DFT results

* MgAuIn (R-3m): DFT (r2SCAN) energy above competing phases 27 meV/atom, states at Fermi level 0.33 per eV per atom
* K3Cr4F12 (R-3): r2SCAN+U+rVV10 energy above competing phases 27 meV/atom
* NaLuHg2O4 (Pmma): DFT (r2SCAN) energy above competing phases 14 meV/atom
* MgSiAs2 (C222): DFT (r2SCAN) energy above competing phases 27 meV/atom